Simulation summary

According to PET-OMAD-S+D3(BJ) (machine-learned potential), ordered As2S1.5Te1.5 in Cm has an average volume per atom of 22 Å³ per atom.
At the r2SCAN+rVV10 level, HfP2Se7 in Fdd2 shows a calculated energy gap of 1.9 eV.
According to DFT-r2SCAN, Co2CeSi2 in I4/mmm has a shear modulus μ of 75.8 GPa, a Young's modulus of elasticity of 190 GPa, a Poisson's ratio of 0.25, a crystallographic density D_x of 6.84 g cm⁻³, an incompressibility K of 129 GPa and a universal anisotropic index of 0.49.
At the DFT-PBEsol level, Y2CSe in R-3m shows a DOS near E_F (about ±0.4 eV) of 0.137 states/eV per atom, a VRH shear modulus G of 72.29 GPa, a VRH Young's modulus of 176.1 GPa, an elastic stiffness constant C11 of 198.2 GPa, an elastic stiffness constant C12 of 56.33 GPa and an elastic stiffness constant C13 of 58.21 GPa.
According to DFT-r2SCAN, TaRh6Sb in I4/mmm has a heat of formation of -0.5 eV per atom.
According to SevenNet-0+D3(BJ) (machine-learned potential), Zn3Be2Se4Te in R3m ((11-20)-plane biaxial strain: -3%, cell clamped out of plane) has a lowest optical phonon frequency at Γ (imaginary shown as negative) of 32.60 1/cm.
At the DFT-r2SCAN level, Co3Ge2 in P-6m2 shows an unscreened Drude plasma energy of 2.52 eV, an energy of the lowest-lying plasmon of 19.65 eV, a total solar absorptance of an opaque surface of 46 %, a visible light transmission (VLT) through a 10 nm film of 24 % and an average imaginary part of the interband relative permittivity (800–2500 nm) of 34.
According to DFT-r2SCAN, Ag2Pd15Y2 in R-3m has an Y 4d partial density of states at the Fermi level per eV per Y atom of 0.24, a Pd 4d partial density of states at the Fermi level per eV per Pd atom of 1.04 and an Ag 4d partial density of states at the Fermi level per eV per Ag atom of 0.051.
At the r2SCAN with HSE06 band edges level, zinc on the silicon site in chalcopyrite ZnSiP2 in I-42d shows an acceptor level (0/-) above E_v of 0.20 eV, an acceptor level (0/-) below E_c of 1.79 eV, a double acceptor level (-/2-) above E_v of 0.62 eV and a double acceptor level (-/2-) below E_c of 1.37 eV.
According to PET-OMat-S (machine-learned potential), ordered InP0.25Sb0.75 in I222 (remark: without LO-TO splitting) has a highest phonon wavenumber at q = 0 (without LO–TO splitting) of 195 1/cm.
According to DFT-PBEsol, AlGeO3 in P-31m has a compression modulus of 137 GPa.
At the DFT-r2SCAN level, BiPd2Y2 in P4/mbm shows a g(E_F) of 0.62 per eV per atom.